DFT-HSE06 run on half-Heusler TbNiSb(111) surface (F4̄3m, cubic), terminated by Sb over Ni, from the bulk band edges (remark: 4f levels left out) finished: VBM depth below vacuum = 5.1 eV
r2SCAN+rVV10 run on BaOsF₆(112̄0) surface (R3̄m, rhombohedral), 7.5 Å thin film finished: VBM depth below vacuum = 5.5 eV
r2SCAN+rVV10 run on P₄S₄(021) surface (P2₁/c, monoclinic) finished: VBM depth below vacuum = 5.8 eV
DFT-r2SCAN run on BaPr₂ZnO₅(101) surface (I4/mcm, tetragonal), terminated by a half-occupied layer of O over Pr, from the bulk band edges (remark: 4f levels left out) finished: VBM depth below vacuum = 5.3 eV
DFT-HSE06 run on dolomite CaMg(CO₃)₂(101̄4) surface, terminated by O over O and CaMgC₂O₂, from the bulk band edges finished: VBM depth below vacuum = 7.9 eV
DFT-HSE06 run on CsCN₅(011) surface (P2₁/c, monoclinic), terminated by N over CsN, from the bulk band edges finished: VBM depth below vacuum = 6.7 eV
DFT-r2SCAN run on Hf₃ZrO₈(112̄) surface (P1̄, triclinic), terminated by 2 O over 2 O and 2 O, from the bulk band edges finished: VBM depth below vacuum = 7.2 eV
DFT-HSE06 run on orthorhombic YInO₃(121) surface, terminated by O over 2 O, from the bulk band edges finished: VBM depth below vacuum = 7.4 eV
DFT-HSE06 run on Y₂MnCrO₆(111) surface (P2₁/c, monoclinic), terminated by O over 2 O, O and O, from the bulk band edges finished: VBM depth below vacuum = 6.2 eV
DFT-PBEsol run on K₃InBr₄(100) surface (I4/mmm, tetragonal), 6.5 Å thin film finished: VBM depth below vacuum = 4.6 eV
DFT-HSE06 run on BaZrSiO₅(130) surface (C2/c, monoclinic), terminated by 2 O over O, from the bulk band edges finished: VBM depth below vacuum = 7.2 eV
DFT-r2SCAN run on Ba2Bi2S5 (C2/m), (110) surface, 9.7 Å film finished: VBM depth below vacuum = 4.0 eV